Calculated properties

r²SCAN gives BaCa₃O₄ [Cmmm, #65] a mean electron effective mass of 0.57 electron masses.
r²SCAN predicts that CrZr₂Se₄ [C2/m, #12] has an elastic constant (C44) of 49.3 GPa, an elastic constant (C55) of 45.3 GPa, an elastic constant (C66) of 26.3 GPa, an elastic constant (C15) of -7.2 GPa, an elastic constant (C25) of 4.2 GPa and an elastic constant (C35) of 1.3 GPa.
r2SCAN+D3(BJ)-ATM gives a (11-20)-oriented surface of YCuSi [P6₃/mmc, #194] (6.1 Å thick film) a work function of 4.14 eV.
r2SCAN+rVV10 gives CmOBr [P4/nmm, #129] a hole mass (in the ab plane) of 2.4 m_e.
r2SCAN+rVV10 gives AuIBr3 [P1] a volume of 32.6 Å³ per atom.
r²SCAN predicts that NdRuSiH [P4/nmm, #129] (remark: 4f moments left out) has a net magnetic moment of 0.00 μB per atom.
DD-RSH-CAM gives a missing oxygen atom in CaIrO3-type magnesium metagermanate (8f site, fractional coordinates 0, 0.37, 0.56) (remark: further charges may be stable) a transition level above valence band (+2/0) of 4.24 eV, a transition level below conduction band (+2/0) of 2.00 eV, a transition level above valence band (0/-2) of 5.48 eV and a transition level below conduction band (0/-2) of 0.76 eV.
r²SCAN predicts that Cu₂MgO₄ [I4₁/amd, #141] has a mean longitudinal polar phonon of 55 meV.